r2SCAN+rVV10 gives cubic NbMn₂Ga intermetallic in Fm3̄m a total spin moment of 5.47 μB per formula unit.
SCAN gives hexagonal molybdenum rhenium selenide MoReSe₄ in P6̄m2 a magnetic moment per formula unit of 0.00 μB.
DFT (r2SCAN) gives orthorhombic yttrium aluminum germanide YAlGe in Pnma a magnetic moment of 0.00 μB per formula unit.
DFT (r2SCAN) gives TaNbO4 in I41/a a total magnetic moment of 0.00 μB per formula unit.
DFT-PBE predicts that cubic KMgNdHg intermetallic in F4̄3m (remark: doubtful: the cells may be in different spin or electronic states, so their differences needn't come from the stated change; another spin order may be lower) has a magnetic moment of 4.10 μB/formula unit.
r2SCAN+rVV10 predicts that Cs4VPo4 in P42/nmc has a total magnetic moment per formula unit of 0.00 μB.
r2SCAN+U gives rhombohedral BiFeO₃ (remark: in its own antiferromagnetic order) a total magnetic moment of 0.00 μB per formula unit.
r2SCAN+rVV10 predicts that rhombohedral sodium lithium fluoride NaLiF₂ in R3m has a net magnetic moment of 0.00 μB per formula unit.
hybrid DFT (HSE06) predicts that Ca2PtSi in Cmcm has a magnetic moment of 0.00 μB/formula unit.
WC gives tetragonal Co₂PdPt₅ intermetallic in I4/mmm (remark: another spin order may be lower) a magnetic moment of 5.92 μB per formula unit.
r2SCAN+rVV10 predicts that η-Mn₃N₂ has a net moment m per formula unit of 0.00 Bohr magnetons.
r2SCAN+U gives orthorhombic magnesium cadmium vanadium fluoride Mg₃CdV₄F₁₆ in Immm a net magnetic moment of 0.00 μB/formula unit.
r2SCAN+rVV10 gives rhombohedral magnesium tin tungsten oxide MgSn₂WO₆ in R3m a total magnetic moment per formula unit of 0.00 μB.
DFT (r2SCAN) gives monoclinic silver zinc aluminum oxide AgZnAlO₃ in C2/m a magnetic moment of 0.00 μB/formula unit.
DFT (r2SCAN) predicts that MnNi14Ga in Amm2 has a magnetic moment of 12.89 μB per formula unit.
DFT (r2SCAN) gives cubic calcium osmium hydride Ca₂OsH₆ in Fm3̄m a magnetic moment of 0.00 μB per formula unit.
r2SCAN+rVV10 gives monoclinic ClLiO₂ in C2/m a total spin moment of 0.00 μB/formula unit.
DFT (r2SCAN) gives triclinic Br₇PdSi in P1̄ (remark: the magnetic order is undecided) a total magnetic moment of 1.00 μB per formula unit.
r2SCAN+rVV10 predicts that orthorhombic BiBrSe in Pnma has a total magnetic moment of 0.00 μB/formula unit.
DFT (r2SCAN) predicts that tetragonal Sc₄CoGa₃ intermetallic in P4/mmm has a magnetic moment of 0.00 μB per formula unit.
SCAN+rVV10 gives monoclinic BrCsFeI₂ in C2/m (remark: another spin order may be lower) a total magnetic moment of 4.0 μB per formula unit.
r2SCAN+U predicts that rhombohedral thallium indium uranium iodide TlIn₂UI₆ in R3 has a magnetic moment of 3.0 μB per formula unit.
r2SCAN+U gives orthorhombic molybdenum oxide MoO₃ in Ima2 a total magnetic moment of 0.00 μB per formula unit.
DFT (LDA) gives tetragonal Co₆PtNi intermetallic in P4/mmm (remark: another spin order may be lower) a magnetic moment of 10.48 μB/formula unit.